{"compound": "MgTaIr2", "space_group": "Pmmm", "method": "DFT (PBEsol)", "remark": "without LO-TO splitting", "top zone-centre optical mode [1/cm]": 353}